Computed values

r²SCAN run on Al8GaPd2 (space group C2/m) finished: ε′(633 nm) = -7.5, ε2 at 633 nm = 41
r²SCAN run on Pt2Rh7 (space group P-31m) finished: ε′(633 nm) = -35, ε2 at 633 nm = 31
r²SCAN run on AlAu4Mg2Y (space group R-3m) finished: ε′(633 nm) = -13, ε2 at 633 nm = 19
r²SCAN run on Li3Pt2Si (space group I41/amd) finished: ε′(633 nm) = -8.9, ε2 at 633 nm = 16
r²SCAN run on Al5Pd3Y2 (space group Ibam) finished: ε′(633 nm) = -2.2, ε2 at 633 nm = 14
r²SCAN run on Mg2Pd3Sn (space group Cmmm) finished: ε′(633 nm) = -6.5, ε2 at 633 nm = 6.2
r²SCAN run on In3Pd2Ru (space group P4/mmm) finished: ε′(633 nm) = -5.8, ε2 at 633 nm = 12
r²SCAN run on CuZr (space group P21/m) finished: ε′(633 nm) = -6.8, ε2 at 633 nm = 18
r²SCAN run on Heusler CrFe2Ga finished: ε′(633 nm) = 2.5, ε2 at 633 nm = 26
r²SCAN run on CuPt4Si3Y2 (space group P-4m2) finished: ε′(633 nm) = -1.2, ε2 at 633 nm = 15
r²SCAN run on Al3Sr3Zn (space group C2/m) finished: ε′(633 nm) = -1.9, ε2 at 633 nm = 16
r²SCAN run on Fe5MnTi6 (space group Cmmm) finished: ε′(633 nm) = 25, ε2 at 633 nm = 39